[r2SCAN+U] Co4Nb2O9 in P-3c1: phonon free energy at 50 K = 63 meV per atom, phonon free energy at 100 K = 61 meV per atom, phonon free energy at 200 K = 52 meV per atom, phonon free energy at 298 K = 36 meV per atom, phonon free energy at 600 K = -53 meV per atom, phonon free energy at 1000 K = -226 meV per atom